Calculated properties

Compound; Space group; Case; Theory; Remark; Result
C20H12F4N2; P2_1/c, #14; -; r2SCAN+rVV10; -; "mean atoms-in-molecules (AIM) charge on C 0.22 e; mean atoms-in-molecules (AIM) charge on H 0.08 e; mean atoms-in-molecules (AIM) charge on N -1.27 e; mean atoms-in-molecules (AIM) charge on F -0.69 e"
LuPtAl; Pnma, #62; -; r2SCAN; -; "DOS(E_F) (with SOC) 0.39 per eV per atom; cohesive energy with SOC 5.56 eV atom⁻¹"
V0.75Mn0.25B2; P6/mmm, #191; randomly mixed alloy; r2SCAN; -; "ΔH_mix 18.1 meV per atom; alloy interaction parameter 0.289 eV per shared site; theoretical density 5.21 g/cm^3; excess volume over the linear Vegard interpolation between end members 0.3 %"
RhAsS (0 0 1); P2_13, #198; t_film = 11.5 Å; PET-OMat-S (machine-learned potential); -; surface energy σ 1.01 J m-2
CdZn4S5; P3m1, #156; zinc antisite on the cadmium site, at (0, 0, 0) on Wyckoff site 1a, growth optimized to form this defect; r2SCAN with HSE06 band edges; Its formation energy is below zero at every Fermi level, so either the crystal takes up this defect in bulk, or a competing phase that would limit it isn't listed; "defect formation energy at the valence band maximum (q = +1) 0.01 eV; defect formation energy at the valence band maximum (q = 0) -0.25 eV"
MgHfZrIn; Pmma, #51; superlattice period 1 + 1; r2SCAN+SOC; doubtful: it includes the strain energy of another functional's geometry; E_f -0.18 eV atom⁻¹
ScTiN2; R-3m, #166; -; r2SCAN+DMFT at 600 K with no U on the anions, paramagnetic, from the conductivity under 0.5 eV; -; plasma energy ħω_p from σ_1(ω) below 0.5 eV in dynamical mean-field theory 5.57 eV
Y3Ru3Zn8; Immm, #71; -; r2SCAN; -; worst-axis ρ_0λ 32.4 ×10⁻¹⁶ Ω m²
Na4TlY3O8; R-3m, #166; -; r2SCAN + SOC; -; r2SCAN gap with SOC 2.13 eV
Ag2SiTe2S; Cmc2_1, #36; -; r2SCAN+rVV10; -; "theoretical density 5.56 g/cm^3; energy relative to the most stable decomposition products 98 meV per atom; cohesive energy (E_coh) 3.34 eV atom⁻¹"
NaAuUTe3; Cmcm; -; r2SCAN+rVV10; -; E_f -0.83 eV atom⁻¹
In5Ga4; C2/m; -; r2SCAN; -; "Im ε_inter at ħω = 0.5 eV 181; Im ε_inter at ħω = 0.75 eV 138; Im ε_inter at ħω = 1 eV 92; Im ε_inter at ħω = 1.25 eV 65; Im ε_inter at ħω = 1.5 eV 46; Im ε_inter at ħω = 2 eV 24"
La3Ni2Si3; Cmcm, #63; -; r2SCAN; -; "minimum Ni–Si interatomic distance 2.33 Å; minimum La–Si interatomic distance 3.05 Å"
BaAu2SiO3Se; P1, #1; -; PBEsol+D3; doubtful: it includes the strain energy of another functional's geometry; E_f -1.43 eV atom⁻¹
Mg2PtO4; Cmmm, #65; -; GW (G0W0@HSE06); -; computed band gap E_g 4.75 eV
film of hexagonal YCuO2(10-10) on monoclinic As2Te3(100); -; -; r2SCAN+rVV10 with HSE06 band edges; -; "valence band offset (film relative to the substrate) -0.942 eV; conduction band offset (film relative to the substrate) 2.32 eV"